Within PET-OMat-S (machine-learned potential), monoclinic TiMo3W2PtIr [Pm, No. 6] is found to have a shear modulus (Hill average) of 86.03 GPa, a Young's modulus (Hill average) of 231.6 GPa, a Poisson's ratio (Hill average) of 0.346, a longitudinal speed of sound in a polycrystal of 5.028 km/s, a transverse speed of sound in a polycrystal of 2.441 km/s and an elastic Debye temperature of 326.3 K.

Within DFT-r2SCAN, zinc blende BeO is found to have a strongest Raman line above 50 cm⁻¹ of 722 cm⁻¹, a scattering efficiency of the strongest Raman line above 50 cm⁻¹ of 9.1 10⁻⁹ per cm and steradian, a scattering efficiency of all the Raman lines above 50 cm⁻¹, longitudinal ones aside of 9.1 10⁻⁹ per cm and steradian, a share of the strongest Raman line in the spectrum's area of 100 % and a highest vibration at Γ, without the longitudinal shift of 722 cm⁻¹. In experiments on BeO (bromellite, P63mc), the highest zone-centre phonon is 1097 cm⁻¹ (Raman).

Within DFT-r2SCAN, Ta3C [R-3m] is found to have a nearest neighbours (Ta–C) of 2.18 Å and a nearest neighbours (Ta–Ta) of 3.00 Å.

orthorhombic KBe2B2O4(BO3) [Pmn2_1, No. 31] was studied in DFT-HSE06, where its theoretical least direct gap equals 6.78 eV and its theoretical band gap with spin-orbit coupling equals 6.72 eV.

orthorhombic CoNiSi [Pnma, No. 62] (under an applied pressure of 15 GPa) was studied in mTASK, where its density of states within about 0.4 eV of the Fermi level equals 0.672 states/eV per atom.

tetragonal ScNi2RuC [P4/mmm, No. 123] was studied in DFT-r2SCAN, where its unscreened plasma energy of free electrons equals 3.72 eV, its least unscreened plasma energy over polarisations equals 3.11 eV, its lowest plasmon equals 14.67 eV, its sunlight absorbed by an opaque piece equals 50 %, its daylight through a 10 nm film equals 23 % and its width of hyperbolic range equals 0.00 eV.

TlCdBr2F [P21/m] was studied in r2SCAN+rVV10, where its volume equals 26.8 Å³ per atom.

Within r2SCAN with HSE06's shift, a-In0.62Ge0.25Al0.08Sn0.05Ox (remark: a learned potential made the glass) is found to have a refractive index at 633 nm of 2.004.